Calculated properties

| compound | symmetry | method | result |
|---|---|---|---|
| rhombohedral Au5Sn4Sb | R-3m, #166 | r2SCAN | volume of the conventional unit cell (hexagonal axes) 691.2 Å³; number of formula units Z 3 |
| tetragonal Hf5NbRu4 | P4/mmm, #123 | r2SCAN | volume of the conventional unit cell 174.6 Å³; number of formula units Z 1 |
| hexagonal Co6ZnGaSn4 | P6/mmm, #191 | MACE-MPA-0 (machine-learned potential) | volume of the conventional unit cell 195.8 Å³; number of formula units Z 1 |
| monoclinic C10H10F6IN2P | C2/m, #12 | r2SCAN+D4 | volume of the conventional unit cell 710.0 Å³; number of formula units Z 2 |
| rhombohedral Ta3C2 | R-3c, #167 | PET-OMat-S (machine-learned potential) | volume of the conventional unit cell (hexagonal axes) 388.3 Å³; number of formula units Z 6 |
| monoclinic Pb2P2S6 | P21/c, #14 | r2SCAN | volume of the conventional unit cell (Z = 2) 477.4 Å³; volume per atom 23.87 Å³ |
| rhombohedral Ag2BiNbO6 | R3, #146 | PBEsol | volume of the conventional unit cell (hexagonal axes, 30 atoms) 408.0 Å³; volume per atom 13.60 Å³ |
| trigonal Mo2H3 | P-3m1, #164 | r2SCAN | volume of the conventional unit cell (Z = 1) 38.60 Å³ |
| orthorhombic InBN2 | Pmm2, #25 | rev-vdW-DF2 | volume of the conventional unit cell (8 atoms) 100.3 Å³ |
| tetragonal Zr2PdNiCu2In2 | P-4m2, #115 | OFR2 | volume of the conventional unit cell (Z = 1) 129.5 Å³; volume per atom 16.19 Å³ |
| tetragonal Ga2PBr | P4/mmm, #123 | SevenNet-0 (machine-learned potential) | volume of the conventional unit cell (4 atoms) 83.90 Å³ |
| monoclinic Pd3AgGe | P21/c, #14 | r2SCAN | volume of the conventional unit cell 928.2 Å³; number of formula units Z 12 |
| rhombohedral Mg2PI | R-3m, #166 | BLYP+D3(BJ) | volume of the conventional unit cell (hexagonal axes, Z = 3) 274.4 Å³ |
| rhombohedral Ga4PAs3 | R3m, #160 | PBE | volume of the conventional unit cell (hexagonal axes) 551.7 Å³; number of formula units Z 3 |
| rhombohedral Ti2Si3C3Sn2 | R3m, #160 | LDA | volume of the conventional unit cell (hexagonal axes, Z = 3) 448.3 Å³; volume per atom 14.94 Å³ |
| orthorhombic Cu2GeTe2Se | Cmc21, #36 | r2SCAN | volume of the conventional unit cell (24 atoms) 600.7 Å³ |